DFT results

Compound, Symmetry, Case, measured, Theory, Remark, Result
strontianite (strontium carbonate), -, "(100) face, outermost layer CO₃, subsurface 2 Sr, from the bulk band edges", -, HSE06, -, valence band maximum below the vacuum level 7.21 eV
RbTe₂O₆, Fd-3m, -, -, r2SCAN, -, bulk elastic modulus 118 GPa
ilmenite-type magnesium metastannate, R-3, -, -, SevenNet-0 (machine-learned potential), -, heat of formation -2.12 eV/atom
palladium(111)/calcium oxide (001) (rock salt type) stack, -, -, -, r²SCAN+rVV10, this method failed a lab check: a work of adhesion's change between two substrates, interface separation energy 1.20 J/m^2; metal–substrate work of adhesion Wa (not exceeding 2σ_metal) 1.20 J/m^2; contact angle θ 111 degrees
NaAuGe, Imm2, -, -, r2SCAN, -, modulus of rigidity (G) 24.4 GPa; Young's modulus of elasticity 64.6 GPa; Poisson's ratio 0.32; volumetric mass density 8.04 g/cm3; bulk modulus −V(∂P/∂V) 58.9 GPa; universal anisotropy index (5G_V/GR + KV/KR − 6) 0.34
Ga2Al2As2O9, Pbam, As vacancy, -, r²SCAN with HSE06 band edges, further charges may be stable, transition level ε(-2/-3) measured from the VBM 2.40 eV; transition level ε(-2/-3) measured down from the CBM 2.60 eV
AlTaO4, F-43m, on the lattice of AlVO4, -, HSE06+BSE, -, exciton binding energy (lowest direct state) 1.617 eV; spectral position of the lowest-energy bright exciton 5.207 eV; refractive index at 589 nm including excitonic effects 1.601
NbWGe₂Si₂ (100), C2/m, slab thickness = 8.1 Å, -, r2SCAN, -, work function 4.34 eV
ScIn(AsO4)2, I-4m2, -, -, r2SCAN, -, mh (∥ ab) 2.4 m0; hole eff. mass (c direction) 6.2 m0
Nd2O3, P-3m1, -, "refractive index = 2.11 (A, at 589.3 nm, in the basal plane), refractive index = 2.1 (A, at 589.3 nm, along c)", r²SCAN shifted to the HSE06 gap, -, no(589 nm) 2.08; refractive index n in the crystallographic c direction at λ = 589 nm 2.04
Ca₃Mg₂Cu₂As₄, P-3m1, evaluated at temperature T = 600 K, -, r2SCAN, -, median mean free path of heat-carrying phonons 10 nm; median speed of heat-carrying phonons 2.7 km/s; κ-weighted median phonon relaxation time 3.3 ps
Mg₅Ag, R32, -, -, r2SCAN, -, spectral reflectance R(λ) at 450 nm 88 %; spectral reflectance R(λ) at 550 nm 88 %; spectral reflectance R(λ) at 633 nm 87 %; spectral reflectance R(λ) at 650 nm 87 %
SrMg₂CrN₄, Pmn2₁, -, -, HSE06, -, electronic contribution to the dielectric constant 5.18; real part of the refractive index 2.28; birefringence δ 0.044; normal-incidence reflectance below the band gap 0.152; electronic dipole polarizability 15.2 Å³ per formula unit
HMnOI, Pmc21, "-3% biaxial strain in the (010) plane, other dimensions held", -, r2SCAN, -, avg. NN distance rNN 1.731 Å; min. I–1NN distance 2.759 Å; largest I–ligand distance in the first coordination shell 3.002 Å
ScRhPdCu, Pmmm, -, -, r2SCAN, -, C44 93.7 GPa; C55 84.4 GPa; C66 86.9 GPa
Ca₄Al₃Si, Pmm2, "neutral missing calcium atom (VCa) (next to 5 Al and 2 Si), calculated in a cell of 32 atoms", -, r2SCAN, -, DOS within ~0.4 eV of EF 0.558 states/eV per atom